{"compound": "AlBIr2Y", "space_group": "#63", "method": "r2SCAN", "electric field gradient (EFG) Vzz at yttrium nuclei [×10²¹ V/m²]": -1.54, "electric field gradient asymmetry η at the yttrium nucleus": 0.44, "electric field gradient (EFG) Vzz at aluminum nuclei [×10²¹ V/m²]": 2.33, "electric field gradient asymmetry η at the aluminum nucleus": 0.27, "magnitude of CQ(Al) [MHz]": 8.25, "highest Al NQR frequency [MHz]": 2.44}